Computed values

Formula, Space group, Theory, Calculated bandgap energy [eV]
Y₆WO₁₂, R-3, GW (G0W0@r2SCAN), 5.20